Calculated properties

* botallackite (tribasic copper chloride): r²SCAN+rVV10 C11 67.4 GPa, C12 27.8 GPa, C13 27.4 GPa, C22 129 GPa, C23 38.3 GPa, C33 82.1 GPa
* cesium tungsten fluoride (Cs<sub>3</sub>WF<sub>6</sub>) [P4/mnc]: r²SCAN+U average spin moment per W atom including induced moments 3 Bohr magnetons